C2Mo2NbW in P21, no. 4, (001) face, slab thickness = 6.1 Å; DFT-PBEsol; work function 4.0 eV
CsS2SnTe in P1, no. 1; DFT-r2SCAN; shear modulus (Hill average) 5.64 GPa; Young's modulus (Hill average) 15.01 GPa; highest zone-centre vibration of the computed cell 448.9 cm⁻¹; energy of mixing from CsSnS3 and CsSnTe3 in the P-1 structure 44.70 meV/atom; Poisson's ratio (Hill average) 0.329; longitudinal speed of sound in a polycrystal 2.369 km/s
Al3As2InP2 in Amm2, no. 38, uniaxial strain ε = +2.4% along [100]; DFT-r2SCAN; volume 23 Å³ per atom
CrLaO4Sr in I4mm, no. 107, calculated at 600 K; r²SCAN+U; lattice thermal conductivity 3.1 W/(m K); isotopically pure lattice thermal conductivity 3.1 W/(m K); lattice thermal conductivity in 100 nm grains 2.5 W/(m K); lattice thermal diffusivity 1.0 mm²/s; isochoric heat capacity 2.94 MJ/(m³ K); heat capacity weighted anharmonic linewidth percent of frequency 6.8